DFT (r2SCAN) gives MgMn6Si6 in P6/mmm a plasma energy of 2.61 eV, a root-mean-square Fermi velocity of 2.74 ×10⁵ m/s, a product of resistivity and mean free path of 21.6 ×10⁻¹⁶ Ω m², an ωp,min of 2.00 eV, a maximum plasma frequency of 2.86 eV and a product of bulk resistivity and mean free path (ρ0λ) along the optimal axis of 17.9 ×10⁻¹⁶ Ω m².
DFT (r2SCAN) predicts that a disordered solid solution of Cu2ZnSiSe3S in Pmn2_1 has a formation enthalpy of -0.53 eV per atom.
r²SCAN + spin-orbit coupling predicts that valence-band holes in tetragonal Ba4Zr3O10 in I4/mmm has a maximum PF/τ at 300 K of 19 ×10¹⁰ W/(m K² s), a maximum PF/τ at 600 K of 30 ×10¹⁰ W/(m K² s) and a maximum PF/τ at 900 K of 37 ×10¹⁰ W/(m K² s).
r²SCAN+U gives the (120) surface of ZnMnSi2O6 in P21/c a surface energy per unit area of 1.05 J/m^2.
DFT (r2SCAN) gives KMo2SbO8 in P-1 a Pugh's ductility index (B/G) of 1.50, a compressional wave velocity of 3.55 km s⁻¹, a shear wave velocity of 2.11 km s⁻¹, a mean acoustic wave velocity of 2.33 km s⁻¹, a Debye temperature of 278 K and a minimal lattice thermal conductivity (k_min) of 0.69 W/(m·K).
MACE-MPA-0 (machine-learned potential) predicts that the (100) face of tetragonal YbAu2Si2 in I4/mmm (t_film = 6.4 Å) has a surface energy per unit area of 0.90 J/m^2.
DFT (r2SCAN) gives orthorhombic Ca4GaSi3 in Pmm2 (remark: metallic, and in good metals electrons carry most of the heat) a Pugh's ductility index (B/G) of 1.29, a compressional wave velocity of 6.33 km s⁻¹, a shear wave velocity of 3.91 km s⁻¹, a mean acoustic wave velocity of 4.32 km s⁻¹, a Debye temperature of 443 K and a minimal lattice thermal conductivity (k_min) of 0.94 W/(m·K).
r²SCAN + spin-orbit coupling predicts that valence-band holes in tetragonal K2UO4 in I4/mmm has a S (300 K, doping 1e+18 cm⁻³) of 644 uV/K, a S (300 K, doping 1e+19 cm⁻³) of 446 uV/K, a S (300 K, doping 1e+20 cm⁻³) of 251 uV/K and a S (300 K, doping 1e+21 cm⁻³) of 83 uV/K.
DFT (r2SCAN) predicts that Rb2WO2F4 in C2/m has a static dielectric constant of 9.6.
HSE12 predicts that Hg4Se3S in Pm has a photon energy at which the absorption coefficient reaches 10 μm⁻¹ of 3.369 eV, a RI at 589 nm of 2.922, a k (589 nm) of 0.000, a RI at 193 nm of 1.676 and a k (193 nm) of 2.487.
r²SCAN+rVV10 predicts that orthorhombic HfNb2Mo in Immm has a shear modulus G of 59 GPa and a modulus of elasticity of 159 GPa.
DFT (r2SCAN) predicts that rhombohedral CaRu(BO3)2 in R-3 has an ab-plane effective electron mass of 5.0 m_e and an electron m* (∥ c) of 27 m_e.